Simulation summary

BaLaAu<sub>2</sub>Sb<sub>2</sub> in #164 by PBEsol -> net magnetic moment 0.00 μB per formula unit
BaCa<sub>3</sub>TiAs<sub>4</sub> in #218 by r²SCAN -> net magnetic moment 0.00 μB per formula unit
Ga2VO4 in Imma by r²SCAN -> net magnetic moment 0.00 μB per formula unit
Hf<sub>2</sub>Cu<sub>3</sub>Ga in #166 by r²SCAN+D3(BJ)-ATM (remark: another spin order may be lower) -> net magnetic moment 2.02 μB per formula unit